Computed values

[r2SCAN+rVV10] Fm-3m ZrC(100) on R-3c Ba3W2O9(11-20): closest atomic contact across the interface = 2.40 Å, dipole potential step across the interface = 1.54 eV
[r2SCAN with HSE06 band edges] AgSO3F in P21, Cd on Ag's site, site 2a at 0.21 0.53 0.22, in the growth that favours it most: formation energy ΔEf with the Fermi level at the center of the bandgap = 1.43 eV
[r2SCAN] AgOF in P-1, #2, (001) face, terminated by half a plane of O over half a plane of O and Ag: outward relaxation of surface O atoms relative to the slab center = -0.72 Å
[r2SCAN] Ba₂RhAuGe in P4/nmm, #129: unscreened Drude plasma frequency ħω_p = 1.79 eV, lowest principal unscreened plasma frequency = 1.43 eV, lowest plasmon energy ħω_pl = 9.53 eV, plasmonic quality factor −ε1/ε2 at 633 nm = 0.23, solar absorptance at zero transmittance = 51 %, visible light transmittance of a 10 nm film = 45 %
[r2SCAN] Fe6Co in R-3: magnetic moment per atom = 2.52 μB per atom
[r2SCAN] Ba2InGa2 in C2/c: Ga 4s electron count per atom (filled states) = 1.4, occupied Ga 4s band center relative to the Fermi level = -5.99 eV, Ga 4p electron count per atom (filled states) = 2.6, occupied Ga 4p band center relative to the Fermi level = -1.94 eV
[HISS] Cu₃Ga in Pm-3m, #221: average volume per atom = 12.5 Å^3/atom
[Boltzmann equation in r2SCAN+rVV10, with Cu's mass set to 200] CuGaSnS₄ in I-4, #82, temperature: 300, mass of: Cu, mass: 200.0: average lattice thermal conductivity at 300 K (BTE, r2SCAN) with the atomic mass of one element changed = 4.56 W/m-K, maximum directional κL at 300 K from the r2SCAN phonon Boltzmann transport equation with one element's mass modified = 4.93 W/m-K, lattice thermal conductivity along the least conductive direction at 300 K (BTE, r2SCAN, one element's atomic mass modified) = 4.37 W/m-K, r2SCAN-BTE phonon thermal conductivity anisotropy factor (highest/lowest direction) at 300 K after changing the atomic mass of one element = 1.13, isotopically pure average lattice thermal conductivity at 300 K (r2SCAN, BTE, one element's mass changed) = 4.67 W/m-K, average phonon linewidth-to-frequency ratio at 300 K from the r2SCAN Boltzmann transport equation with the mass of one element modified = 1.01 %
[r2SCAN] CsK₂SbF₆ in R3, #146: electron density-of-states effective mass = 1.2 m_e, conduction-band effective DOS at 300 K = 3.2e+19 cm^-3, CB1–CB2 separation = 0.81 eV, effective hole mass = 18 m_e, hole DOS mass mdh = 25 m_e, effective density of states at the valence band edge at 300 K = 3.2e+21 cm^-3
[HSE06] V₄O₅F₇ in P1, #1: theoretical smallest valence-to-conduction band separation at the same k-point = 2.87 eV
[r2SCAN] Y₂Al₃Ge₂ in C2/m, #12: Y 4d contribution to N(EF) in states per eV per Y atom = 0.47, Al 3p contribution to N(EF) in states per eV per Al atom = 0.18, Ge 4s contribution to N(EF) in states per eV per Ge atom = 0.023, Ge 4p contribution to N(EF) in states per eV per Ge atom = 0.16
[r2SCAN] Mo2C in P-31m, at 300 K: phonon frequency at which cumulative κ_lat reaches 50% of the total = 97 cm-1, phonon frequency at which cumulative κ_lat reaches 90% of the total = 199 cm-1